Computed values

1. SnCo (P6$_{3}$/mmc, No. 194): RPA@r²SCAN E$_{f}$ 0.01 eV atom⁻¹ [experiment: SnCo (P6/mmm): formation enthalpy = -7 kcal/mol, or -0.152 eV/atom (298 K)]
2. CdGeTeO$_{6}$ (P-31c, No. 163): r2SCAN meta-GGA energy spacing of the two uppermost valence bands 0.00 eV
3. Ti$_{4}$NSe$_{5}$ (C2/m, No. 12): r2SCAN meta-GGA interband part of Im ε(ω) at a photon energy of 3 eV 8.3, interband part of Im ε(ω) at a photon energy of 5 eV 7.9
4. AlCu$_{3}$Te$_{4}$ (P-43m, No. 215): r2SCAN meta-GGA wavelength of the dip in R(λ) 640 nm, R at the reflectance dip 4 %
5. Zn$_{2}$SrBa$_{3}$P$_{2}$Sb$_{2}$ (Pm, No. 6): PET-OMat-S (machine-learned potential) B$_{0}$ 28 GPa
6. CrNdS$_{3}$ (Pnma, No. 62), T = 600 K: r2SCAN meta-GGA phononic part of the thermal conductivity for heat flow along the crystallographic a axis 1.7 W m⁻¹ K⁻¹, lattice thermal conductivity κ$_{l}$ in the b direction 3.8 W m⁻¹ K⁻¹, lattice thermal conductivity along [001] 1.9 W m⁻¹ K⁻¹
7. 3R-silver gallium oxide: r2SCAN meta-GGA (remark: doubtful) reciprocal of the direction-averaged inverse hole effective mass 0.710 m0
8. CsZnPO4 (Pna21): r2SCAN meta-GGA average QTAIM atomic volume of Cs 35.6 Å3, average QTAIM atomic volume of Zn 10.8 Å3, average QTAIM atomic volume of P 2.8 Å3, average QTAIM atomic volume of O 16.6 Å3